Simulation summary

We ran DFT-r2SCAN on MnInZrSe3 (No. 63) and found that its g(E_F) is 0.33 per eV per atom.

We ran DFT-r2SCAN on Hf6CO (No. 163) and found that its bulk modulus is 151 GPa.